intermetallic WRh$_5$ in Cmmm
functional: r²SCAN
B$_0$: 290 GPa

TlSbH$_2$Cl$_8$ in P-1
functional: r2SCAN+rVV10
phonon free energy F$_{ph}$(50 K): 55 meV atom⁻¹
phonon free energy F$_{ph}$(100 K): 49 meV atom⁻¹
phonon free energy F$_{ph}$(200 K): 24 meV atom⁻¹
phonon free energy F$_{ph}$(298 K): -10 meV atom⁻¹
phonon free energy F$_{ph}$(600 K): -155 meV atom⁻¹
phonon free energy F$_{ph}$(1000 K): -403 meV atom⁻¹

Y$_6$Bi$_2$TeSe$_3$ in C2/m
functional: r2SCAN+rVV10
400–700 nm absorption cross section per volume of a sphere in water in the small-particle limit: 17 μm²/μm³
700–1350 nm absorption cross section per volume of a sphere in water in the small-particle limit: 13 μm²/μm³

P$_4$S$_5$ (110) in P2$_1$/m
functional: r2SCAN+rVV10
surface energy γ: 0.18 J m⁻²

CuAg7Zn4 in P-1
functional: r²SCAN
density of states at the Fermi level: 0.25 per eV per atom

lanthanum yttrium arsenide (LaY$_2$As$_2$) in P4/mbm
functional: r2SCAN+rVV10
As-site field-gradient asymmetry parameter: 0.58
magnitude of e²qQ/h at the As site: 29.9 MHz
frequency of the uppermost As NQR line: 15.8 MHz

rubidium neodymium tin bromide (RbNdSnBr$_6$) in P312
functional: r2SCAN+rVV10
remark: 4f levels left out
computed band gap: 3.58 eV

Mn$_2$Ni$_2$IrPtAl$_2$ in P-4m2
functional: r²SCAN
absolute local spin moment on Mn including SOC: 3.78 μ_B
absolute local spin moment on Ni including SOC: 0.76 μ_B
absolute local spin moment on Ir including SOC: 0.44 μ_B
absolute local spin moment on Pt including SOC: 0.26 μ_B
net spin magnetisation including spin-orbit coupling: 9.74 μB per formula unit

copper indium aluminum selenide (Cu$_4$In$_3$AlSe$_8$) in P1, (001) surface plane, outermost layer Se, subsurface In and Se, from the bulk band edges
functional: r²SCAN
surface EA: 4.88 eV

SrCuAu11 in C2/m
functional: r²SCAN
400–700 nm absorption cross section per volume of a sphere in water in the small-particle limit: 27 μm²/μm³
700–1350 nm absorption cross section per volume of a sphere in water in the small-particle limit: 3.5 μm²/μm³

Ti$_2$Co$_2$Ir$_2$ZnIn in P-4m2
functional: r²SCAN
formation energy from the elements: -0.52 eV/atom

strontium zinc oxide (SrZnO$_2$) in Pnma, antisite Sr on the Zn sublattice, in the growth that favours it most
functional: r2SCAN with HSE06 band edges
remark: further charges may be stable
E$_{form}$ (E$_F$ at midgap): 1.58 eV

6H-BaRuO3 in P63/mmc, (10-11) surface, ending in Ru over BaO and, on the other side, ending in BaO over Ba2O6
functional: r²SCAN
average surface formation energy: 1.08 J m⁻²
mean direction-averaged surface stress (tensile positive): -0.1 N/m

La2IrRh in Fm-3m
functional: PET-OMat-S (machine-learned potential)
average volume per atom: 23.2 Å³/atom

sapphire (Al$_2$O$_3$), complex of a substitutional F impurity at the O site and a substitutional N impurity at the O site
functional: HSE
pair binding energy (E$_F$ at midgap, > 0 is attractive): 0.73 eV
pair binding energy (E$_F$ at the CBM, > 0 is attractive): -0.06 eV
pair binding energy (neutral pair from neutral constituents, > 0 is attractive): 5.84 eV

yttrium magnesium sulfide (Y$_2$MgS$_4$) in Pnma
functional: r²SCAN
elastic modulus c$_{11}$: 91.4 GPa
elastic modulus c$_{12}$: 45.3 GPa
elastic modulus c$_{13}$: 48.0 GPa
elastic modulus c$_{22}$: 105 GPa
elastic modulus c$_{23}$: 48.7 GPa
elastic modulus c$_{33}$: 123 GPa

CaSeO$_3$·6H$_2$O in R3
functional: HSE
computed smallest direct band-gap energy E$_g$,dir: 6.75 eV
computed band gap with SOC: 6.71 eV

HfZr$_2$NiIr$_2$Ga$_3$ (011) in Amm2, outermost layer a half-occupied layer of Ga, subsurface ZrNiGa, Ga, Ir and Hf
functional: r²SCAN
WF: 4.29 eV

Li4CoCr3O8 in P2/m
functional: r2SCAN+U
magnetic moment per atom: 0.00 μ_B/atom

lithium beryllium phosphide (LiBeP) in P4/nmm, electrons as charge carriers
functional: HSE06 + SOC
thermoelectric power at 600 K and a carrier density of 1e+18 cm⁻³: -473 μV/K
thermoelectric power at 600 K and a carrier density of 1e+19 cm⁻³: -279 μV/K
thermoelectric power at 600 K and a carrier density of 1e+20 cm⁻³: -116 μV/K
thermoelectric power at 600 K and a carrier density of 1e+21 cm⁻³: -103 μV/K

LuCo2Tl in Pmma, double counting: fixed, kelvin: 600
functional: PBEsol+DMFT at 600 K with a fixed double counting, paramagnetic
band gap of the paramagnetic state from DMFT: 0.0 eV
mass renormalisation factor within DMFT: 2.40
electronic specific heat coefficient γ per formula unit from dynamical mean-field theory: 54.1 mJ/(mol K²)
largest long-lived local moment of the paramagnet along a single axis from dynamical mean-field theory: 0.95 μ_B
maximum instantaneous local moment along a single axis (DMFT): 1.64 μ_B

CrMnRh4Ga2 in P4/mmm
functional: r²SCAN
n(Cr 3d) per atom summed over filled states: 4.8
band center ε_3d − E$_F$ of occupied Cr states: -2.30 eV
n(Mn 3d) per atom summed over filled states: 5.5
band center ε_3d − E$_F$ of occupied Mn states: -2.89 eV
n(Rh 4d) per atom summed over filled states: 8.4
band center ε_4d − E$_F$ of occupied Rh states: -2.93 eV

intermetallic Pt$_7$In$_3$ in C2/m
functional: r²SCAN
mean Bader effective charge Q$_B$ of Pt: -0.46 e
mean Bader effective charge Q$_B$ of In: 1.07 e

iron nickel germanide (Fe$_6$NiGe) in C2/m
functional: r²SCAN
magnetic moment per atom: 2.14 μ_B/atom